crystal & symmetry & system & theory & formation energy [eV/atom] \\
\hline
In & Cmce & spin-restricted & r2SCAN & 0.0 \\